Calculated properties

| formula | space group | system | functional | remark | result |
|---|---|---|---|---|---|
| tetragonal AgAu2Bi | P4/mmm | - | r2SCAN | - | reflectance at 450 nm 62 %; reflectance at 550 nm 64 %; reflectance at 633 nm 64 %; reflectance at 650 nm 64 % |
| tetragonal SrLa2Ta2N6 | I4/mmm | absolute temperature 600 K | r2SCAN | - | median v_g (heat carriers, highest-κ direction) 2.5 km/s; median τ of heat-carrying phonons along the κ_max direction 2.1 ps |
| kesterite Ag2ZnGeS4 | - | - | r2SCAN | - | sum of the 0 K compliance matrix elements S11 and S12 17.4 1/TPa; elastic compliance S13 at 0 K -13.1 1/TPa; elastic compliance S33 at 0 K 33.0 1/TPa |
| orthorhombic Ni5Ga3Si2 | Cmcm | - | r2SCAN | - | σ_abs/V for a small spherical nanoparticle in water at λ = 400–700 nm 18 μm²/μm³; σ_abs/V for a small spherical nanoparticle in water at λ = 700–1350 nm 6.6 μm²/μm³ |
| orthorhombic Ti3CSb | Cmcm | - | r2SCAN | - | C11 229 GPa; C12 118 GPa; C13 101 GPa; C22 150 GPa; C23 111 GPa; C33 305 GPa |
| Bi3Sb | Pmm2 | - | r2SCAN+rVV10 | - | first-neighbor distance r(Bi–Sb) 2.97 Å; d_NN(Bi–Bi) 3.03 Å |
| YNiZnGe2 | I-4m2 | - | r2SCAN | - | Bader volume averaged over Y sites 15.7 Å³; Bader volume averaged over Ni sites 14.8 Å³; Bader volume averaged over Zn sites 13.5 Å³; Bader volume averaged over Ge sites 19.9 Å³ |
| beta-pyrochlore CsW2O6(1 1 0) surface | - | - | r2SCAN+rVV10 | - | surface formation energy 0.85 J/m2 |
| Fe5Co4B2 | I41/amd | - | r2SCAN | the magnetic order is undecided | net magnetization 1.86 μ_B/atom |
| monoclinic PdAu4Sn | C2/m | - | r2SCAN | - | unscreened plasma energy of the conduction electrons 5.86 eV; smallest principal Drude plasma energy ħω_p 5.34 eV; −Re(ε)/Im(ε) at a wavelength of 633 nm 0.61; solar absorptance of an opaque sample 31 %; visible transmittance T_vis at a film thickness of 10 nm 28 %; width of the hyperbolic region 0.00 eV |
| rhombohedral Mg2Zn5STe6 | R3m | - | HLE16 | - | conduction-band effective mass 0.30 m_e |
| V6O11F | Pm | - | r2SCAN+U | - | V 3d electron count per atom (filled states) 2.9; occupied V 3d band centre relative to the VBM -3.52 eV; O 2p electron count per atom (filled states) 4.9; occupied O 2p band centre relative to the VBM -4.18 eV; F 2p electron count per atom (filled states) 5.6; occupied F 2p band centre relative to the VBM -6.70 eV |
| orthorhombic ordered Zr0.5Ti0.5Ir | Cmcm | - | r2SCAN | - | wavelength of the reflectance dip 450 nm; reflectivity at the dip 51 % |
| orthorhombic BiWO4 | Cmcm | - | r2SCAN+U | - | bulk elastic modulus 138 GPa |
| Ge3As4 | P-43m | - | r2SCAN with spin–orbit coupling | - | spin-splitting energy ΔE (VB) 13 meV; spin-orbit-induced spin splitting in the conduction band 0.00 meV |
| P-3m1 La2O3(0001) on I4/mmm Ba2ZrS4(001) | - | - | r2SCAN+rVV10 | - | W_sep 0.759 J/m2; minimum distance across the interface d_min 2.55 Å; dipole-induced potential shift at the interface 0.147 eV |